Calculated properties

Within revPBE, CrMoC2 [P4/mmm] (remark: another spin order may be lower) is found to have a net magnetic moment of 1.89 μB/formula unit.

Within r²SCAN, Sr3ZnAs2O9 [P-3m1, No. 164] is found to have a total spin moment of 0.00 μB/formula unit.

In15WSe16S8 [P1, No. 1] was studied in r²SCAN+rVV10, where its magnetic moment equals 1.00 μB per formula unit.

Within r²SCAN+U, CsKMnAl4O9 [Cmcm, No. 63] is found to have a total magnetic moment of 0.00 μB per formula unit.

stannite Ag2CoSnS4 was studied in AM05 (remark: not the ground state), where its magnetic moment per formula unit equals 3.00 μB.

Within HSE06, hexagonal TbH3O3 (remark: other calculations of this phase find no net moment) is found to have a total spin moment of 6.00 μB/formula unit.

Within PBEsol, the thorium niobium carbide ThNb2C3 [Immm, No. 71] is found to have a total magnetic moment of 0.00 μB per formula unit.

Within r²SCAN, intermetallic V12PdSn3 [Pmmm, No. 47] is found to have a magnetic moment of 0.00 μB/formula unit.

Fe2CoNi3 [Cmmm] was studied in r²SCAN, where its magnetic moment equals 9.82 μB/formula unit.

Within r²SCAN, intermetallic Ru2Cu3 [P2/m, No. 10] is found to have a net moment of 0.00 μB/formula unit.

Within r²SCAN+U, the neodymium bismuth chromium oxide Nd8BiCr7O24 [P-1, No. 2] (remark: 4f moments left out) is found to have a magnetic moment of 3.00 μB/formula unit.

the strontium bismuth iodide Sr2BiI [R-3m, No. 166] was studied in r²SCAN+rVV10, where its magnetic moment per formula unit equals 0.00 μB.

Li3RhO4 [Cmmm] was studied in HISS (remark: not the ground state), where its net magnetic moment equals 2.0 μB per formula unit.

Within r²SCAN, the niobium vanadium aluminum boride Nb2VAlB8 [P6/mmm, No. 191] is found to have a total magnetic moment per formula unit of 0.00 μB.

Within r²SCAN, ScMnFe4 [F-43m] is found to have a total magnetic moment of 12.94 μB/formula unit.

intermetallic Fe2Ni5Al [I4/mmm, No. 139] was studied in r²SCAN, where its net magnetic moment equals 7.94 μB/formula unit.